Calculated properties

Crystal, Space group, System, Method, Remark, Result, measured
SnSi4C5, R3m, -, DFT-PBEsol, doubtful, average lattice thermal conductivity at 300 K 129.3 W m-1 K-1; κ_L along the c axis at 300 K 47.30 W m-1 K-1; average κ_L at 300 K (isotopically pure) 159.2 W m-1 K-1, -
tetragonal B1 Ga1 P2, No. 115, +1% axial strain in the [001] direction, PET-OMAD-S (machine-learned potential), -, "average lattice thermal conductivity at 300 K 79.28 W m-1 K-1; κ_L (⊥ c, 300 K) 90.23 W m-1 K-1; κ_L along the c axis at 300 K 57.38 W m-1 K-1; average κ_L at 300 K (isotopically pure) 86.91 W m-1 K-1", -
tetragonal Ga3 P1 Sb2, No. 119, at 1.5 GPa, PET-OMat-S (machine-learned potential), -, "average lattice thermal conductivity at 300 K 14.79 W m-1 K-1; κ_L (⊥ c, 300 K) 16.16 W m-1 K-1; average κ_L at 300 K (isotopically pure) 15.06 W m-1 K-1", -
cubic boron nitride, -, (111) in-plane biaxial strain of +1%, PET-OMAD-S (machine-learned potential), -, "average lattice thermal conductivity at 300 K 745.4 W m-1 K-1; κ_L (⊥ c, 300 K) 741.3 W m-1 K-1; κ_L along the c axis at 300 K 753.5 W m-1 K-1; average κ_L at 300 K (isotopically pure) 1427 W m-1 K-1", "unstrained BN (cubic, F-43m): thermal conductivity = 749 W/(m K) (300 K), thermal conductivity = 740 W/(m K) (296 K), thermal conductivity = 6 W/(cm K) (300 K)"
MgZn3O4, P-43m, -, PET-MAD-S 1.6+D3(BJ) (machine-learned potential), -, average lattice thermal conductivity at 300 K 37.75 W m-1 K-1; average κ_L at 300 K (isotopically pure) 41.41 W m-1 K-1, -
Mg7ZnO8, Cmmm, -, PET-OMAD-S (machine-learned potential), -, average lattice thermal conductivity at 300 K 17.23 W m-1 K-1; average κ_L at 300 K (isotopically pure) 18.01 W m-1 K-1, -